Simulation summary

Gd2Ni2O5 (space group Pbam) by r2SCAN+U → average volume per atom 11.9 Å^3/atom
TlAg2ZrBr8 (space group #10) by r2SCAN+rVV10 → average volume per atom 30.1 Å^3/atom
Ga6AlP6As (space group #160) by SevenNet-0+D3(BJ) (machine-learned potential) → average volume per atom 20.5 Å^3/atom
Zr2Co2Si (space group #15) by r2SCAN → average volume per atom 15.2 Å^3/atom
SrAsH (space group #160), +1.5% (0001) biaxial strain by PBEsol+D3 → average volume per atom 21.3 Å^3/atom
MgLuCu2 (space group #225) by SevenNet-l3i5 (machine-learned potential) → average volume per atom 17.2 Å^3/atom
CaRhSn3 (space group #107) by PET-OMAD-S (machine-learned potential) → average volume per atom 24.4 Å^3/atom
Ge5Te3 (space group #11) by r2SCAN+rVV10 → average volume per atom 27.1 Å^3/atom
YZnInSe3 (space group #62) by r2SCAN+rVV10 → average volume per atom 26.2 Å^3/atom
Y2ZnSb (space group #38) by r2SCAN+rVV10 → average volume per atom 25.1 Å^3/atom
Pu2BrCl8 (space group #2) by r2SCAN+rVV10 → average volume per atom 28.8 Å^3/atom
PtNi3Si2 (space group P-6m2) by SevenNet-0 (machine-learned potential) → average volume per atom 12.1 Å^3/atom